Simulation summary

Crystal & Functional & Interface energy [J/m²] \\
\hline
GaN(000-1) contacted by HfNi2Si2 & r2SCAN & 0.57 \\
AlN(000-1) contacted by NbB & r2SCAN & 3.08 \\
YCu2 on AlGaN2(0001) & r2SCAN & 0.39 \\
InAlAs2(110) contacted by WGe2 & r2SCAN & 1.31 \\
BP(001) contacted by W2B & r2SCAN & 2.26 \\
Zr2Ni on AlGaSb2(001) & r2SCAN & -0.01 \\
V3Pt on GaN(10-10) & r2SCAN & 1.85 \\
TaNi2 on 6H-SiC(0001) & r2SCAN & 1.69 \\
YSn3 on ZnO(0001) & r2SCAN & -1.84 \\
Ga2AsSb(110) contacted by LaPt2 & r2SCAN & 0.12 \\
Ga2AsP(110) contacted by Hf4CuSi4 & r2SCAN & 0.79 \\
Ge(111) contacted by TaNi2 & r2SCAN & 0.67 \\
AlN(0001) contacted by Tl & r2SCAN & 2.17 \\
Si(111) contacted by WSi2, with interfacial Sr & r2SCAN & 1.53 \\
Si(001) contacted by Na & r2SCAN & 0.35 \\
TiSi2 on Si(001), with segregated Er & r2SCAN & 1.22 \\
ZnO(000-1) contacted by MgIr2 & r2SCAN & -0.07 \\
GaAs(001) contacted by NbPtSi & r2SCAN & 1.42 \\
Mo3Si on diamond(001) & r2SCAN & 4.46 \\
InAlAs2(110) contacted by Li & r2SCAN & -3.33 \\
CdTe(001) contacted by Ti3Au & r2SCAN & 0.55 \\
Si(001) contacted by Lu5Si3, with interfacial Sb & r2SCAN & 0.82 \\
AlGaN2(10-10) contacted by Ni4B3 & r2SCAN & 1.67 \\
AlAs(001) contacted by CoSi & r2SCAN & 1.87 \\